Calculated properties

K₂GeH₆ in P3̄m1, trigonal by r²SCAN => unit cell volume (9 atoms) 114.8 Å³, volume per atom 12.75 Å³